Calculated properties

crystal	symmetry	case	theory	remark	result	measured
La2CrVS6	P21/c, #14	-	r²SCAN	-	valence-band hole effective mass at an angle of 2° to c 1.5 mₑ; b-axis hole effective mass 2.8 mₑ; hole effective mass at 2° from the normal to the bc plane 4.4 mₑ	-
VRhGe	Pnma, #62	-	r²SCAN	-	electron occupation of the 4p subshell per germanium atom 3.0; band center ε_4p − EF of occupied Ge states -3.83 eV	-
MnBO3	C2/c, #15	-	r2SCAN+U	-	NN B–O separation 1.37 Å; NN Mn–O separation 1.92 Å	-
TiVSi	P4/nmm, #129	+2% [100] uniaxial strain, lateral dimensions fixed	r2SCAN+rVV10	-	near-Fermi-level density of states (DOS, window half-width ≈ 0.2 eV) 0.528 states/eV per atom	-
Ba2Pd6GeTe	C2/m	-	r²SCAN	-	Ba 5d partial density of states at the Fermi level per eV per Ba atom 0.25; Pd 4d partial density of states at the Fermi level per eV per Pd atom 0.20; Ge 4s partial density of states at the Fermi level per eV per Ge atom 0.029; Ge 4p partial density of states at the Fermi level per eV per Ge atom 0.60; Te 5s partial density of states at the Fermi level per eV per Te atom 0.036; Te 5p partial density of states at the Fermi level per eV per Te atom 0.21	-
Tm2AlSi2	Immm, #71	-	r²SCAN	-	λ 0.46; percentage of the electron-phonon coupling constant λ from the three lowest branches 22 %; SC transition temperature with 4f magnetism ignored 0.91 K; anisotropic superconducting Tc neglecting 4f magnetic moments 1.3 K; McMillan superconducting critical temperature in the absence of 4f moments 1.1 K; Allen-Dynes superconducting critical temperature in the absence of 4f moments 1.1 K	-
FeInO3	Pnma, #62	-	r2SCAN+U	-	average QTAIM atomic volume of Fe 7.4 Å^3; average QTAIM atomic volume of In 11.6 Å^3; average QTAIM atomic volume of O 11.8 Å^3	-
Sc2WRe3(0001) surface	P63/mmc, #194	-	r²SCAN	-	surface formation energy 2.70 J m⁻²	-
Ti2W5(0001) surface	R-3m, #166	W-terminated, with W and W beneath	r²SCAN	-	vacuum work function 4.40 eV	-
V6CrAl2	P-3m1, #164	-	r²SCAN	-	highest spin moment in any atom-centred sphere 1.36 μB	-
spinel cadmium gallium oxide	Fd-3m, #227	-	GGA-PBEsol	-	atomic volume 11.4 A^3/atom	-
Na2SrUS4	I-4m2	-	r²SCAN	-	total magnetic moment per atom 0.25 μ_B/atom	-
In3PS3	Pmn21	at 600 K	r2SCAN+rVV10	-	median mean free path Λ of thermal energy carriers 11 nm; median group velocity of heat-carrying phonons 1.6 km/s; median phonon lifetime (heat-carrying modes) 7.2 ps	-
CaIr2O5	Pm	-	r²SCAN	-	atomic volume 11.3 A^3/atom	-
U4Pt11Ga20	C2/m	-	r²SCAN	-	total magnetic moment per atom 0.00 μ_B/atom	-
InNbO4	C2/m	Ni on Nb's site	r2SCAN with HSE06 band edges	further charges may be stable	spectral width of the emission at T = 300 K (e⁻ capture, initial q = -1) 0.66 eV	-
Al2O3 (aluminum(III) oxide)	P63/mmc, #194	-	DD-PBE0	-	calculated Eg 7.82 eV	Al2O3 (α (corundum), R-3c): band gap 9.0 eV (approximate value)
BaGa4Ge3	P4/mmm, #123	-	GGA-PBEsol	-	near-Fermi-level density of states (DOS, window half-width ≈ 0.2 eV) 0.340 states/eV per atom	-
NaAgCdSeS	P3m1, #156	+3% [1-100] uniaxial strain, lateral dimensions fixed	r²SCAN	-	mean NN distance 2.696 Å; minimum distance from Ag to its nearest neighbors 2.557 Å; distance from Ag to its farthest first-shell neighbor 3.205 Å	-
K3Pr(PO4)2	P21/m	-	r2SCAN shifted to the HSE06 gap	-	refractive index n at 23° from [100] (λ = 589 nm) 1.66; nb(589 nm) 1.66; refractive index at 589 nm at 23° to the c axis 1.67	-
LaCu2Al2	I4/mmm, #139	-	r²SCAN	-	maximum ρλ over the transport axes 12.0 ×10⁻¹⁶ Ω m²	-
Cs2RbBiF6	Fm-3m, #225	holes	HSE06 + spin-orbit coupling	-	largest ratio of power factor to scattering time at 300 K 15 ×10¹⁰ W/(m K² s); largest ratio of power factor to scattering time at 600 K 18 ×10¹⁰ W/(m K² s); largest ratio of power factor to scattering time at 900 K 15 ×10¹⁰ W/(m K² s)	-
Sr8RuIr3O16	I-4, #82	-	r²SCAN	-	atomic volume 13.8 A^3/atom	-
SrCa5S6	C2/m, #12	S interstitial (S_i), defect formation energy minimized over growth conditions	r2SCAN with HSE06 band edges	-	formation energy (charge +2, Fermi level at VBM) 1.52 eV; formation energy (charge +1, Fermi level at VBM) 1.23 eV; formation energy (charge 0, Fermi level at VBM) 1.69 eV; formation energy (charge -1, Fermi level at VBM) 5.25 eV; formation energy (charge -2, Fermi level at VBM) 8.49 eV	-